Computed values

1. Ga7InAs8 (F-43m), at 600 K: r²SCAN lattice thermal conductivity 11 W/(m K), isotopically pure lattice thermal conductivity 11 W/(m K), lattice thermal conductivity in 100 nm grains 5.9 W/(m K), lattice thermal diffusivity 6.4 mm²/s, isochoric heat capacity 1.74 MJ/(m³ K), heat capacity weighted anharmonic linewidth percent of frequency 1.3
2. Er5Ga3/InAlP2(001): r²SCAN with HSE06 band edges (remark: this method failed its lab check; 4f levels left out) electron barrier 0.67 eV, hole barrier 1.56 eV
3. Zn3AmP3 (Cmcm): r²SCAN theoretical band gap 0.00 eV
4. Cr2CaAs2 (I4/mmm): r²SCAN quadrupole coupling size (Cr) 8.46 MHz, highest NQR line (Cr) 4.23 MHz, field gradient Vzz (As) 8.99 ×10²¹ V/m², field gradient's asymmetry (As) 0.00, quadrupole coupling size (As) 67.6 MHz, highest NQR line (As) 33.8 MHz
5. michenerite (PdBiTe), (100) slab, slab: large: RPBE adsorption energy of H by RPBE 0.32 eV, adsorption energy of CO by RPBE -0.35 eV, adsorption energy of H less that of CO by RPBE 0.66 eV
6. AuPt5 (P4/mmm), at 15 GPa: r²SCAN (remark: without LO-TO splitting) highest zone-center phonon 210 cm⁻¹
7. Ti2SrBaN4 (I-4): r²SCAN+D3(BJ)-ATM static dielectric constant 18.5
8. BaEuSn (Pnma): r²SCAN formation energy -0.78 eV per atom
9. AlLaTe3 (C2/m): r²SCAN+rVV10 vibrational free energy (50 K) 23 meV/atom, vibrational free energy (100 K) 16 meV/atom, vibrational free energy (200 K) -11 meV/atom, vibrational free energy (298 K) -49 meV/atom, vibrational free energy (600 K) -210 meV/atom, vibrational free energy (1000 K) -484 meV/atom
10. PtMn (P4/mmm), +1.5% biaxial strain in the (110) plane: PBEsol+SOC magnetic moment 0.00 μB per atom
11. Al5PtRh4 (P4/mmm), neutral Al vacancy defect (VAl) (site 2 of 3), 40-atom cell: BLYP density of states within about 0.4 eV of the Fermi level 0.311 states/eV per atom
12. CdGeCl6 (R-3), on the lattice of CdSnCl6: HSE06 bulk modulus 16 GPa
13. Cd0.9375Zn0.0625Se/Cd0.3125Hg0.6875Se, strained to Cd0.9375Zn0.0625Se (001): HSE06 + SOC electron barrier from the first layer into the second -0.838 eV, hole barrier from the first layer into the second -0.403 eV, theoretical first layer's gap 1.418 eV, theoretical second layer's gap 0.178 eV
14. indium gallium zinc oxide (R3m), Er dopant on an In site, growth conditions most conducive to defect formation: r²SCAN with HSE06 band edges (remark: further charges may be stable) formation energy with Fermi level in mid gap 0.40 eV
15. LaLuO3(100) (Pnma) on MgGeP2(001) (I-42d): r²SCAN+rVV10 with HSE06 band edges valence offset (film less substrate) -2.40 eV, conduction offset (film less substrate) 2.07 eV
16. Al2Au2Zr (P4/nmm): r²SCAN mean interband ε2 from 800 to 2500 nm 29
17. Hf3Zr3MnBi2 (P-62m): r²SCAN nearest neighbours (Zr–Mn) 2.66 Å, nearest neighbours (Hf–Mn) 3.04 Å, nearest neighbours (Zr–Bi) 3.05 Å
18. amorphous HfO2-Ta2O5-SiO2 (18 mol% SiO2 and 12.4 mol% Ta2O5, balance HfO2): r²SCAN+rVV10 (remark: a learned potential made the glass) harmonic heat capacity (100 K) 0.125 J/(g K), harmonic heat capacity (150 K) 0.185 J/(g K), harmonic heat capacity (200 K) 0.233 J/(g K), harmonic heat capacity (250 K) 0.270 J/(g K), harmonic heat capacity (300 K) 0.298 J/(g K), harmonic heat capacity (400 K) 0.336 J/(g K)
19. AlMn5 (Cmmm): r²SCAN+DMFT at 600 K with a fixed double counting magnetic ions' share of the states at the poorer edge of the gap by DMFT, taken as 0 if there is no gap or a wide band sets it 0.00 %
20. Al4ScLa (R-3m): r²SCAN plasma frequency 2.85 eV, rms Fermi velocity 3.07 ×10⁵ m/s, resistivity times mean free path 20.6 ×10⁻¹⁶ Ω m², lowest plasma frequency 2.84 eV, highest plasma frequency 2.87 eV, resistivity times mean free path along best axis 19.1 ×10⁻¹⁶ Ω m²
21. Pt6Mg5Sb (Immm): r²SCAN colour CIELAB (L*) 79, colour CIELAB (a*) 1, colour CIELAB (b*) 2, colour CIELAB (C*) 3
22. TiZr3N (C2/m), (11-1) slab, terminated by Zr over Zr2Ti: r²SCAN tensile surface stress averaged over directions 1.5 N/m
23. Nb4SnBa6O18 (R-3m), N incorporated on the O sublattice (NO), site 18h at 0.16 0.84 0.69: r²SCAN with HSE06 band edges zero phonon line (electron capture at charge 0) 3.09 eV, relaxation energy (electron capture at charge 0) 1.27 eV, mean phonon energy (electron capture at charge 0) 54 meV, lower bound on the Huang Rhys factor (electron capture at charge 0) 23.7, emission peak if radiative (electron capture at charge 0) 1.82 eV
24. CoSrSbO5 (C2/c): r²SCAN+U (remark: elastically unstable) density 5.39 g/cm³
25. In0.0625Ga0.9375As/In0.8125Al0.1875As0.0625P0.9375 on In0.0625Ga0.9375As(001): HSE06 + SOC electron barrier from the first layer into the second 0.187 eV, hole barrier from the first layer into the second 0.435 eV, theoretical first layer's gap 1.169 eV, theoretical second layer's gap 1.791 eV
26. m-zirconium oxide, Hf incorporated on the Zr sublattice next to a Zr vacancy defect (HfZr–VZr): HSE06 (remark: the host may rearrange around Hf_Zr–v_Zr(-1); Hf_Zr–v_Zr can rearrange into a lower defect; the host may rearrange around v_Zr(-1); v_Zr can rearrange into a lower defect) binding energy (positive if they attract) (Hf_Zr(0) + v_Zr(-1) → Hf_Zr–v_Zr(-1)) 0.02 eV
27. Ti3ZnN2 (P63/mmc), (20-21) slab: r²SCAN surface energy 1.85 J/m²
28. Mn4Al (I4/m): PET-OMat-S (machine-learned potential) volume 11.3 Å³ per atom
29. Ba2YB2O6Cl (P21/m): r²SCAN mean phonon frequency (Ba) 95 cm-1, mean phonon frequency (Y) 198 cm-1, mean phonon frequency (B) 900 cm-1, mean phonon frequency (O) 459 cm-1, mean phonon frequency (Cl) 123 cm-1
30. Y2Rh4AlGe3 (P-4m2), Au substituting for Rh (site 1 of 3), 25% Au: GGA-PBEsol density of states within about 0.4 eV of the Fermi level 0.614 states/eV per atom
31. monoclinic gallia, Be incorporated on the Ga sublattice next to Ca incorporated on the Ga sublattice (BeGa–CaGa): r²SCAN binding energy (positive if they attract) (Be_Ga(0) + Ca_Ga(0) → Be_Ga–Ca_Ga(0)) 0.69 eV, binding energy (positive if they attract) (Be_Ga(0) + Ca_Ga(-1) → Be_Ga–Ca_Ga(-1)) 0.43 eV, binding energy (positive if they attract) (Be_Ga(-1) + Ca_Ga(-1) → Be_Ga–Ca_Ga(-2)) -0.24 eV
32. Nb2WMo6 (C2/m): r²SCAN field gradient Vzz (Nb) 1.41 ×10²¹ V/m², field gradient's asymmetry (Nb) 0.97, quadrupole coupling size (Nb) 10.9 MHz, highest NQR line (Nb) 1.67 MHz, field gradient Vzz (W) -5.43 ×10²¹ V/m², field gradient's asymmetry (W) 0.70